Computed values

orthorhombic Pt5PdZn2 (Pbam), Cu_Zn, 1 in 8 by PET-MAD-S 1.6 (machine-learned potential) => substitution energy 1.01 eV